r2SCAN meta-GGA gives BeCdSi2As4 in I-4 (-1.5% uniaxial strain along [001]) (remark: without LO-TO splitting) a top zone-centre optical mode of 471 cm⁻¹.